{"formula": "α-indium(I) chloride", "sg": "P2_13, cubic", "xc": "vdW-DF3-opt2", "cell volume V (64 atoms) [Å³]": 1835}
{"formula": "LiCoAlF6", "sg": "P4_2nm, tetragonal", "xc": "r²SCAN+U", "unit cell volume [Å³]": 185.0, "number of atoms in the cell": 18, "volume per atom [Å³]": 10.28}
{"formula": "RbBiOF2", "sg": "P4/nmm", "xc": "r2SCAN", "volume of the conventional unit cell (10 atoms) [Å³]": 173.5}
{"formula": "Li4Ti2O5", "sg": "Cmmm", "xc": "r2SCAN", "unit cell volume [Å³]": 202.6, "number of formula units Z": 2}
{"formula": "Mg3ZnGe2O8", "sg": "Cm, monoclinic", "xc": "PBEsol", "unit-cell volume (28 atoms) [Å³]": 266.3}
{"formula": "Cu2AlSe2S", "sg": "Cc, monoclinic", "xc": "r2SCAN", "conventional cell volume (Z = 4) [Å³]": 482.2}
{"formula": "PbSnCl4", "sg": "Pmn2_1, orthorhombic", "xc": "PET-OMat-S (machine-learned potential)", "cell volume V (12 atoms) [Å³]": 346.1}
{"formula": "MgZnO2", "sg": "C2/m, monoclinic", "xc": "PET-MAD-S 1.6 (machine-learned potential)", "conventional cell volume [Å³]": 152.4, "number of formula units Z": 4}
{"formula": "TbNiZn", "sg": "Pnma, orthorhombic", "xc": "r2SCAN", "volume of the unit cell [Å³]": 209.8, "number of atoms in the cell": 12}
{"formula": "WCu6Ti5", "sg": "Cmmm, orthorhombic", "xc": "PET-OMat-S (machine-learned potential)", "conventional cell volume [Å³]": 346.5, "number of atoms in the cell": 24, "volume per atom [Å³]": 14.44}
{"formula": "nickelskutterudite (NiAs3)", "sg": "Im-3, cubic", "xc": "r2SCAN", "cell volume V [Å³]": 579.2, "number of formula units Z": 8}
{"formula": "MgCd3S4", "sg": "I-42m", "xc": "OFR2", "volume of the conventional unit cell (16 atoms) [Å³]": 387.2, "volume per atom [Å³]": 24.20}